Computed values

According to DFT (r2SCAN), Na<sub>2</sub>HPO<sub>4</sub>·H<sub>2</sub>O (#2) (at 300 K) has a phonon thermal conductivity along the a axis of 1.5 W/mK and a lattice thermal conductivity along the b axis of 2.0 W/mK. At the DFT (PBEsol) level, Cr<sub>5</sub>NiPt<sub>2</sub>N<sub>2</sub> (#139) (remark: doubtful) shows an average DOS within approximately ±0.4 eV of the Fermi level of 1.060 states/eV per atom, a near-E<sub>F</sub> spin polarization of 17.00 %, a G<sub>Hill</sub> of 135.3 GPa, an E<sub>VRH</sub> of 341.9 GPa, a maximum phonon frequency at Γ (simulation cell) of 686.2 1/cm and a largest on-site spin moment of 1.421 μ_B. According to hybrid DFT (HSE06), Na3Zn2NiF9 (P-3m1) has a calculated smallest direct gap of 5.59 eV. At the DFT (r2SCAN) level, YSc<sub>5</sub>N<sub>6</sub> (#12) shows a K<sub>0</sub> of 203 GPa. At the r²SCAN+D3(BJ) level, ordered Mg<sub>0.5</sub>Cd<sub>0.5</sub>GeO<sub>2</sub> (#25) shows a lowest photon energy hν with α ≥ 10 μm⁻¹ of 1.708 eV, a 589 nm reflectivity of 28.55 %, a refractive index at 589 nm of 2.769, an extinction coefficient at 589 nm of 1.139, a refractive index at 193 nm of 1.830 and an extinction coefficient at 193 nm of 0.972. At the DFT (r2SCAN) level, Tl<sub>2</sub>AgZnF<sub>6</sub> (#139) shows a Zn–F nearest-neighbor distance of 1.96 Å, an Ag–F nearest-neighbor distance of 2.11 Å and a Tl–F nearest-neighbor distance of 2.96 Å. According to r²SCAN+rVV10, Cs<sub>6</sub>CdS<sub>4</sub> (#186) has an in-plane (ab) electron effective mass of 0.45 mₑ and a m<sub>e</sub>* along c of 0.50 mₑ. At the r²SCAN+rVV10 level, LaBiSe3 (P21/m) (at 300 K) shows a lattice thermal conductivity of 1.3 W/mK, a lattice thermal conductivity κ<sub>l</sub> in the absence of isotopic disorder of 1.3 W/mK, a lattice thermal conductivity at a crystallite size of 100 nm of 1.0 W/mK, a thermal diffusivity of the lattice of 0.94 mm²/s, a constant-volume heat capacity of 1.38 MJ/(m³ K) and an anharmonic phonon linewidth as a percentage of phonon frequency (weighted by heat capacity) of 3.1. According to DFT (r2SCAN), HfZr<sub>6</sub>Zn<sub>2</sub> (#2) has an optical reflectivity R at 450 nm of 57 %, an optical reflectivity R at 550 nm of 57 %, an optical reflectivity R at 633 nm of 61 % and an optical reflectivity R at 650 nm of 61 %. According to DFT (r2SCAN), K<sub>2</sub>Ti<sub>2</sub>Sn<sub>2</sub>O<sub>7</sub> (#164) has a distance to the convex hull of 0.0 meV/atom, a cohesive energy of the solid of 5.35 eV/atom, a crystal density of 3.67 g/cm3 and a ΔH<sub>f</sub> (incl. SOC) of -2.462 eV/atom. At the r²SCAN+rVV10 level, LaGaSe<sub>2</sub> (#6) shows a hole effective mass m<sub>h</sub>* at 20° from the (100) normal of 0.28 mₑ, a m<sub>h</sub>* (∥ b) of 0.48 mₑ and a hole mass 8° off [10−1] of 0.66 mₑ. At the DD-r²SCANH level, C<sub>2</sub>H<sub>6</sub>Hg (#14) (at 2 GPa) shows a calculated band gap of 6.50 eV. At the rVV10 level, TiMoS3Se (P3m1) (remark: without LO-TO splitting) shows a highest optical phonon frequency at Γ of 397 1/cm. At the r²SCAN+rVV10 level, Ge<sub>3</sub>S<sub>2</sub>Se<sub>2</sub>Te<sub>2</sub> (#156) shows a crystal density of 5.518 g/cm3, an average nearest-neighbor distance of 2.586 Å, a unit-cell edge length a of 3.528 Å, a cell length c of 19.41 Å and an average Ge-site bond length (6 nearest neighbors) of 2.648 Å. At the r²SCAN+rVV10 level, VSe3 (P21/m) shows a V 3d projected DOS at the Fermi level (states/eV per V atom) of 0.47 and a Se 4p projected DOS at the Fermi level (states/eV per Se atom) of 0.11. At the r²SCAN+rVV10 level, amorphous Nb48Hf26Y20Zr6 oxide (remark: a learned potential made the glass) shows an electronic dielectric constant of 4.49 and a static relative permittivity of 22.7. At the hybrid DFT (HSE06) level, a Ta<sub>Al</sub> center in Al<sub>0.5</sub>N<sub>0.5</sub> glass (remark: this method failed its lab check in oxides; a learned potential made the glass) shows a σ of ε(+2/+1) − E<sub>VBM</sub> over sites of 0.37 eV, a σ of ε(+1/0) − E<sub>VBM</sub> over sites of 0.29 eV, a σ of ε(0/-1) − E<sub>VBM</sub> over sites of 0.15 eV and a σ of ε(+2/0) − E<sub>VBM</sub> over sites of 0.26 eV. According to r²SCAN+SOC, TiZn<sub>2</sub>Al (#123) has an average DOS within approximately ±0.2 eV of the Fermi level of 0.360 states/eV per atom and a Fermi-surface average of v<sub>F</sub> of 5.485 10⁵ m/s. At the hybrid DFT (HSE06) level, Cs3TiCl6 (C2/c) shows a calculated band gap of 2.82 eV. According to DFT (r2SCAN), Zr4Co3Ir (Pmmm) has a second-order elastic constant C<sub>44</sub> of 66.6 GPa, a second-order elastic constant C<sub>55</sub> of 67.7 GPa and a second-order elastic constant C<sub>66</sub> of 69.6 GPa. According to r²SCAN+U+rVV10, Rb<sub>3</sub>MnBr<sub>7</sub> (#127) has a spin splitting between the valence band edges of 0.06 eV and an energy separation between the spin-up and spin-down conduction band minima of 2.37 eV. According to hybrid DFT (HSE06), BaAu<sub>2</sub>Te<sub>2</sub>S<sub>6</sub> (#2) has a calculated band gap of 2.57 eV. At the DFT (r2SCAN) level, MnCoIrSn (#47) (remark: doubtful: it relaxed to a cell whose proportions differ from the given one's by over 8%) shows an average DOS within approximately ±0.2 eV of the Fermi level of 0.366 states/eV per atom, a Fermi-surface average of v<sub>F</sub> of 3.982 10⁵ m/s, a near-E<sub>F</sub> spin polarization of 33.34 % and a largest on-site spin moment of 3.776 μ_B. At the HISS level, In2S3 (Fddd) shows a calculated band gap of 2.20 eV. Experiment gives In2S3 (β, I41/amd) a band gap of 2.1 eV (indirect). At the DFT (r2SCAN) level, InGa3N4 (Cm) shows a second-order elastic constant C<sub>46</sub> of -5.2 GPa. At the r²SCAN+U level, AgCoPaO<sub>4</sub> (#74) shows a distance to the convex hull of 156 meV/atom, a crystal density of 7.79 g/cm3 and a ΔH<sub>f</sub> (incl. SOC) of -2.295 eV/atom. According to LAK, Ti2SiPTe2 (P-4m2) has an average DOS within approximately ±0.2 eV of the Fermi level of 0.296 states/eV per atom. At the DFT (r2SCAN) level, the (130) surface of BaFeN<sub>2</sub> (#64) (terminated by Ba over N, Fe, N and Ba) (remark: The ionisation energy lies outside the usual range, so it may be wrong) shows an energy separation of unfilled surface states below the conduction-band bottom of 0.21 eV and a direction-averaged surface stress (tensile positive) of 0.5 N/m. According to DFT (r2SCAN), La<sub>2</sub>InGa<sub>2</sub> (#65) has a shortest Ga–Ga distance of 2.50 Å, an In–Ga nearest-neighbor distance of 2.82 Å and a La–Ga nearest-neighbor distance of 3.25 Å. At the RPA+ on HSE06's orbitals level, Ga migration by the interstitial mechanism in ZnTe (zinc-blende, charge +1) (remark: this method missed its lab check) shows a 3D migration barrier of 1.18 eV. At the DFT (r2SCAN) level, Mg<sub>3</sub>Zn<sub>3</sub>S<sub>4</sub>Se<sub>2</sub> (#156) (-2% uniaxial strain along [1-100]) shows a mean atomic volume of 22.0 Å³ per atom. According to DFT (r2SCAN), Hf<sub>2</sub>S (#164) has a Hf–S nearest-neighbor distance of 2.59 Å.